Simulation summary

1. In₅MnY [P4/mmm]: r²SCAN cell volume V 165.8 Å³, number of formula units Z 1
2. ZnMg₂Te₃ [I4̄m2]: PBEsol cell volume V 378.2 Å³, number of atoms in the cell 12
3. RhSbF₈ [C2/m]: r²SCAN+rVV10 cell volume V (Z = 2) 243.2 Å³
4. silver aluminum oxide [R3̄m]: r²SCAN cell volume V (hexagonal axes) 125.1 Å³, number of atoms in the cell 12